First-principles data

formula, space group, system, method, remark, result
amorphous 61.1Ta₂O₅-13Bi₂O₃-11.1La₂O₃-14.8ZrO₂ (mol%), -, -, r2SCAN+rVV10, a learned potential made the glass, density 7.602 g/cm^3; modulus of elasticity in tension 86.541 GPa; mean number of nearest neighbours around a cation 6.063; average nearest-neighbor bond length 2.115 Å; formation energy -2.999 eV per atom
cubic GaAgFr₂F₆, "Fm3̄m, #225", -0.75% biaxial strain in the (111) plane, HSE06+BSE, -, binding energy E_bind of the lowest momentum-direct exciton 2.186 eV; index of refraction n at a wavelength of 589 nm accounting for electron-hole attraction 1.620
orthorhombic CdCs₂GeS₄, "Fddd, #70", -, HSE06, -, calculated minimum direct energy gap 3.78 eV; calculated energy gap including spin-orbit interaction 3.64 eV
Rb2BaOsO6, R-3, -, HSE06, -, calculated VBM–CBM gap 2.22 eV
Heusler YCu2In, Fm-3m, "(100) surface, ending in YIn over 2 Cu", r²SCAN, -, vacuum work function 3.58 eV
Na3CoO3, P-1, -, r2SCAN+U, -, electric field gradient Vzz at Co -8.21 ×10²¹ V/m²; quadrupole asymmetry parameter for cobalt 0.98; magnitude of the Co quadrupole coupling constant 83.3 MHz; highest nuclear quadrupole resonance frequency of cobalt 16.0 MHz
orthorhombic RhPtCuS₄, "Imma, #74", -, r²SCAN, -, compression modulus 116 GPa
orthorhombic BaP₁₀, "Cmc2₁, #36", -, r²SCAN, -, maximum phonon wavenumber 484 cm⁻¹; average phonon frequency 269 cm⁻¹; equivalent Debye temperature for the first phonon frequency moment 517 K; largest gap in the vibrational density of states (VDOS) 72 cm⁻¹; vibrational zero-point energy 50.1 meV/atom; heat capacity per unit mass at constant volume and 298 K 0.519 J g⁻¹ K⁻¹